First-principles data

compound, space group, functional, result
MgHg4Se4Te, I-4m2, MACE-MPA-0 (machine-learned potential), unit cell volume 627.7 Å³; number of atoms in the cell 20
SnAuZr5Hf, Pmm2, PET-OMat-S (machine-learned potential), conventional cell volume (8 atoms) 172.1 Å³